1. monoclinic Cl5F3Ni2 (space group Cm): r2SCAN (remark: not the ground state; doubtful) electron effective mass 0.31 electron masses
2. triclinic C10H12O2 (space group P-1): r2SCAN+rVV10 electron effective mass 2.20 electron masses
3. trigonal CrO6VW (space group P-31c): r2SCAN+U electron effective mass 2.80 electron masses
4. orthorhombic In2LaN5Sc2 (space group Imm2): PBEsol (remark: doubtful) electron effective mass 0.74 electron masses